Computed values

crystal; symmetry; method; remark; result
lanthanum borogermanate stillwellite; P3_1; r²SCAN; signs depend on the cell's orientation; "piezoelectric stress coefficient e11 0.25 C m⁻²; piezoelectric stress coefficient e14 0.13 C m⁻²; piezoelectric stress coefficient e15 0.01 C m⁻²; piezoelectric stress coefficient e22 0.01 C m⁻²; piezoelectric stress coefficient e31 0.19 C m⁻²; piezoelectric stress coefficient e33 -0.12 C m⁻²"
Ba3B6O11F2; P2_1; r²SCAN; signs depend on the cell's orientation; "piezoelectric stress coefficient e14 0.07 C m⁻²; piezoelectric stress coefficient e16 -0.21 C m⁻²; piezoelectric stress coefficient e21 0.05 C m⁻²; piezoelectric stress coefficient e22 0.02 C m⁻²; piezoelectric stress coefficient e23 -0.16 C m⁻²; piezoelectric stress coefficient e25 -0.04 C m⁻²"
Er3CuGeS7; P63; r²SCAN; signs depend on the cell's orientation; "piezoelectric stress coefficient e14 0.09 C m⁻²; piezoelectric stress coefficient e15 0.29 C m⁻²; piezoelectric stress coefficient e31 0.25 C m⁻²; piezoelectric stress coefficient e33 -1.57 C m⁻²"
SnAlAgTe4; I-4; r²SCAN+rVV10 and r²SCAN; signs depend on the cell's orientation; "piezoelectric stress coefficient e14 0.09 C m⁻²; piezoelectric stress coefficient e15 0.06 C m⁻²; piezoelectric stress coefficient e31 0.11 C m⁻²; piezoelectric stress coefficient e36 0.19 C m⁻²"
NiSrTeO6; P312; r²SCAN+U; signs depend on the cell's orientation; "piezoelectric stress coefficient e14 -0.09 C m⁻²; piezoelectric stress coefficient e22 -0.36 C m⁻²"
NaFeO2; P41212; r²SCAN+U and HSE06; signs depend on the cell's orientation; piezoelectric stress coefficient e14 0.02 C m⁻²
VCrCa2O7; Cm; r²SCAN+U and HSE06; signs depend on the cell's orientation; "piezoelectric stress coefficient e11 0.41 C m⁻²; piezoelectric stress coefficient e12 -0.08 C m⁻²; piezoelectric stress coefficient e13 -0.05 C m⁻²; piezoelectric stress coefficient e15 -0.20 C m⁻²; piezoelectric stress coefficient e24 0.30 C m⁻²; piezoelectric stress coefficient e26 -0.06 C m⁻²"
CdCu2SiTe2Se2; Fmm2; r²SCAN+rVV10 and r²SCAN; signs depend on the cell's orientation; "piezoelectric stress coefficient e15 -0.14 C m⁻²; piezoelectric stress coefficient e24 0.14 C m⁻²; piezoelectric stress coefficient e31 -0.03 C m⁻²; piezoelectric stress coefficient e32 -0.01 C m⁻²; piezoelectric stress coefficient e33 0.07 C m⁻²"